Simulation summary

Within PBEsol, spinel cadmium thioindate is found to have a cell volume V (56 atoms) of 1279 Å³ and a volume per atom of 22.85 Å³.
TiNb3Ga2 (space group Cmmm) was studied in r2SCAN, where its cell volume V equals 199.8 Å³, its number of formula units Z equals 2 and its volume per atom equals 16.65 Å³.
As3In7Sb4 (space group Cm) was studied in PBEsol, where its cell volume V (28 atoms) equals 888.5 Å³.
CdS (space group P63mc) was studied in Stillinger-Weber (force field), where its cell volume V equals 496.6 Å³ and its number of atoms in the cell equals 20.
Ag6I8LiNa (space group F-43m) was studied in GFN1-xTB (tight binding), where its cell volume V equals 2284 Å³ and its number of formula units Z equals 4.
Within AM05, As2AuBaNb (space group I-4m2) is found to have a cell volume V of 232.3 Å³ and a number of formula units Z of 2.
TaMo2N5 (space group Pca21) was studied in r2SCAN, where its cell volume V equals 336.3 Å³ and its number of atoms in the cell equals 32.
Within r2SCAN, triclinic dimagnesium diborate is found to have a cell volume V of 170.6 Å³, a number of formula units Z of 2 and a volume per atom of 9.480 Å³.
CoFeNi (space group P3m1) was studied in MACE-MPA-0 (machine-learned potential), where its cell volume V (3 atoms) equals 33.94 Å³.
GeKS5Ta (space group P-1) was studied in r2SCAN+rVV10, where its cell volume V equals 385.9 Å³ and its number of atoms in the cell equals 16.
Fe7O12Si2 (space group C2/c) was studied in LDA, where its cell volume V (84 atoms) equals 805.1 Å³.
BaY2WTe6 (space group P-3m1) was studied in r2SCAN, where its cell volume V equals 328.1 Å³ and its number of formula units Z equals 1.
Within PBEsol, Ag3Hg2In3Te8 (space group P-4) is found to have a cell volume V of 534.2 Å³ and a number of formula units Z of 1.
Within r2SCAN, GdVB4 (space group P6/mmm) is found to have a cell volume V of 58.68 Å³, a number of atoms in the cell of 6 and a volume per atom of 9.780 Å³.
Within r2SCAN, BN5Sr2 (space group P2/m) is found to have a cell volume V of 132.2 Å³ and a number of atoms in the cell of 8.
F2LiLuO (space group Cmcm) was studied in HSE06, where its cell volume V (Z = 4) equals 229.8 Å³ and its volume per atom equals 11.49 Å³.
Within LDA, B4NP3 (space group Cm) is found to have a cell volume V of 158.3 Å³ and a number of formula units Z of 2.
Within r2SCAN, cubic sodium monosulfide is found to have a cell volume V (Z = 4) of 273.8 Å³ and a volume per atom of 22.81 Å³.
Be2GeLiSi (space group P4/nmm) was studied in PET-OMAD-S (machine-learned potential), where its cell volume V (10 atoms) equals 138.9 Å³ and its volume per atom equals 13.89 Å³.
Within r2SCAN, cobalt monoboride (space group Pnma) is found to have a cell volume V (Z = 4) of 60.43 Å³ and a volume per atom of 7.554 Å³.
InSe3Y4 (space group I4/mmm) was studied in LDA, where its cell volume V equals 379.4 Å³ and its number of atoms in the cell equals 16.
Within PBEsol, BaGe2La (space group Cmcm) is found to have a cell volume V (16 atoms) of 462.7 Å³ and a volume per atom of 28.92 Å³.
SbSe10Ta3 (space group Pmm2) was studied in PBEsol, where its cell volume V equals 416.3 Å³ and its number of formula units Z equals 1.
AgP2Zr (space group P4/nmm) was studied in MS-B86bl, where its cell volume V (8 atoms) equals 134.7 Å³.
B2CoMn3 (space group Fmm2) was studied in r2SCAN, where its cell volume V (24 atoms) equals 221.2 Å³.
CaCo3Fe2 (space group P6/mmm) was studied in PBE, where its cell volume V equals 86.10 Å³, its number of formula units Z equals 1 and its volume per atom equals 14.35 Å³.
VZn2 (space group P6/mmm) was studied in PBE, where its cell volume V equals 43.53 Å³, its number of atoms in the cell equals 3 and its volume per atom equals 14.51 Å³.
AsGa2In2N3 (space group Cm) was studied in HSE06, where its cell volume V equals 255.3 Å³ and its number of atoms in the cell equals 16.
Ca3Fe2PbO9 (space group P-3m1) was studied in PET-OMat-S (machine-learned potential) (remark: doubtful: it relaxed to a cell whose proportions differ from the given one's by over 8%), where its cell volume V (15 atoms) equals 191.9 Å³.
Hg2SSe (space group Cm) was studied in MACE-MPA-0 (machine-learned potential), where its cell volume V equals 465.1 Å³ and its number of formula units Z equals 4.
Na2O6TaV (space group R3) was studied in PBE+U, where its cell volume V (hexagonal axes, 30 atoms) equals 348.4 Å³ and its volume per atom equals 11.61 Å³.
Within HSE06, AuInPd4 (space group C2/m) is found to have a cell volume V (Z = 2) of 192.9 Å³.